Calculated properties

trigonal BiScV2O8 [P-3m1] was studied in DFT-r2SCAN, where its hull distance equals 84 meV/atom, its atomisation energy per atom equals 5.74 eV per atom, its mass density equals 4.55 g/cm³ and its ΔH_f (incl. SOC) equals -2.498 eV per atom.

Within DFT-r2SCAN, trigonal CaRuVO6 [P-31c] is found to have a hull distance of 67 meV/atom, an atomisation energy per atom of 5.52 eV per atom and a mass density of 4.35 g/cm³.

Within DFT-r2SCAN, Pr2O2BrCl [P4mm] (remark: 4f levels left out) is found to have a hull distance of 6 meV/atom and a mass density of 5.89 g/cm³.

Within DFT-r2SCAN, rhombohedral Cs4YAc3O8 [R-3m] is found to have a hull distance of 27 meV/atom, an atomisation energy per atom of 5.26 eV per atom, a mass density of 6.82 g/cm³ and a ΔH_f (incl. SOC) of -2.747 eV per atom.

Within DFT-r2SCAN, RbCO [I4/mmm] is found to have a hull distance of 353 meV/atom, an atomisation energy per atom of 4.65 eV per atom and a mass density of 3.41 g/cm³.

RbAg2Zn2Br7 [R32] was studied in r2SCAN+rVV10, where its hull distance equals 144 meV/atom, its atomisation energy per atom equals 2.60 eV per atom and its mass density equals 3.29 g/cm³.

monoclinic C10H12Br4CuN2 [C2/c] was studied in r2SCAN+rVV10, where its hull distance equals 173 meV/atom, its atomisation energy per atom equals 4.47 eV per atom and its mass density equals 2.42 g/cm³.

Within r2SCAN+U, triclinic Mn5Sb(PO4)6 [P1] is found to have a hull distance of 39 meV/atom, a mass density of 3.58 g/cm³ and a ΔH_f (incl. SOC) of -2.279 eV per atom.

monoclinic Cs3Pr2HoSe6 [C2/m] was studied in r2SCAN+rVV10 (remark: 4f levels left out), where its hull distance equals 7 meV/atom and its mass density equals 5.42 g/cm³.

monoclinic C12H6F6N2O [C2/c] was studied in r2SCAN+rVV10, where its hull distance equals 268 meV/atom, its atomisation energy per atom equals 5.18 eV per atom and its mass density equals 1.81 g/cm³.

Within DFT-r2SCAN, hexagonal Tb3FeAlS7 [P63] (remark: 4f levels left out) is found to have a hull distance of 13 meV/atom, a mass density of 5.27 g/cm³ and a net magnetic moment excluding 4f moments of 0.00 μB per formula unit.

Within r2SCAN+rVV10, monoclinic Pb2Br3F [C2/m] is found to have a hull distance of 83 meV/atom, an atomisation energy per atom of 3.31 eV per atom, a mass density of 6.29 g/cm³ and a ΔH_f (incl. SOC) of -1.285 eV per atom.

Within r2SCAN+rVV10, cubic Ca3P2 (tricalcium diphosphide) [Ia-3] is found to have a hull distance of 29 meV/atom, an atomisation energy per atom of 4.05 eV per atom and a mass density of 2.03 g/cm³. In the lab, Ca3P2 (tetragonal) shows a density of 2.51 g/cm³ (288 K).

Within r2SCAN+rVV10, triclinic C18H38Cl4CrO4Zn2 [P-1] is found to have a hull distance of 153 meV/atom, an atomisation energy per atom of 4.10 eV per atom and a mass density of 1.73 g/cm³.

Within DFT-r2SCAN, NaAmW2O8 [I-4] is found to have a hull distance of 0.0 meV/atom, an atomisation energy per atom of 6.12 eV per atom, a mass density of 7.97 g/cm³ and a ΔH_f (incl. SOC) of -2.615 eV per atom.

monoclinic Rb2PuAs2O6 [C2/m] was studied in DFT-r2SCAN, where its hull distance equals 54 meV/atom, its atomisation energy per atom equals 4.62 eV per atom, its mass density equals 4.82 g/cm³ and its ΔH_f (incl. SOC) equals -2.127 eV per atom.